Calculated properties

Q: What does r2SCAN+U give for rock salt cobalt monoxide?
A: The saturation magnetisation μ_0M_s is 0.00 T and the energy advantage of parallel spin alignment over the best alternative arrangement is -69 meV per magnetic atom.